formula & space group & method & result \\
\hline
LaSc2S3 & P-3m1 & LDA & cell volume V (6 atoms) 113.3 Å³; volume per atom 18.88 Å³ \\
Mg6PtAg2 & P-3m1 & EAM (force field) & cell volume V (Z = 1) 180.8 Å³ \\